B2AsSb in R3m by HSE06 => computed Eg 1.21 eV
AgAl4Mg in C2/m by r2SCAN => unscreened Drude plasma frequency ħω_p 8.73 eV, lowest bare plasma energy over all polarisations 8.03 eV, lowest-energy plasmon 14.58 eV, plasmonic quality factor −ε1/ε2 at 633 nm 0.84, percentage of solar radiation absorbed by an opaque slab 17 %, VLT (10 nm film) 10 %
Ge2RuV5 in P-4m2, -0.8% [100] uniaxial strain by PBEsol => density of states within about 0.2 eV of the Fermi energy 0.547 states/eV per atom, E_strained − E_unstrained 0.883 meV atom⁻¹, uniaxial stress (tension positive) -2.735 GPa
Ca4SSeTe2 in P2/m by r²SCAN+rVV10 => hole mass along the b-axis 0.50 m₀, hole mass along the a-axis 0.55 m₀, hole effective mass mh* normal to the (001) plane 1.1 m₀
La2Ag4GaAl3 in P-4m2 by r2SCAN => real part of the relative permittivity at 633 nm -7.0, ε2 at 633 nm 15
Al5Sc in Cmmm by r2SCAN => ε2 at 3 eV excluding the intraband (Drude) term 19, ε2 at 5 eV excluding the intraband (Drude) term 7.0
RhPd4Al5 in P4/mmm by r2SCAN => Rh 4d electron count per atom (filled states) 8.5, occupied Rh 4d band center relative to the Fermi level -3.43 eV, Pd 4d electron count per atom (filled states) 9.4, occupied Pd 4d band center relative to the Fermi level -4.19 eV, Al 3p electron count per atom (filled states) 2.2, occupied Al 3p band center relative to the Fermi level -4.46 eV
W3La/a-HfO2 by r2SCAN (remark: a learned potential made the glass; this method failed a lab check: effective work function on HfO₂) => effective gate work function φm,eff 3.334 eV
AlCaZn2 in Cmcm by r2SCAN => bulk modulus B 60 GPa
CrO8Sc2Te in Cmmm, 600 K by r2SCAN => lattice thermal conductivity along the a axis 8.7 W/(m·K), κph ∥ b 6.2 W/(m·K), lattice thermal conductivity along [001] 10 W/(m·K)
a-Al2O3-SiO2-Y2O3 (molar ratio 46.3:37.4:16.3) by r²SCAN+rVV10 (remark: a learned potential made the glass) => gravimetric density 3.426 g/cm^3, tensile modulus 110.515 GPa, mean number of nearest neighbours around a cation 4.722, average bond length d_avg 1.915 angstrom, formation energy -3.279 eV/atom
MgBe2Te3 in Cc, Al on Be's site, site 4a at 0.5 0.24 0.99 by HSE06 (remark: further charges may be stable) => charge-state transition level (+1/-1) referenced to the VBM 2.31 eV, charge-state transition level (+1/-1) under the CBM 0.45 eV